First-principles data

| compound | symmetry | functional | remark | highest phonon frequency [cm-1] |
|---|---|---|---|---|
| BaPdRhO6 | P312, no. 149 | DFT-r2SCAN | may be too low, without LO-TO splitting | 650 |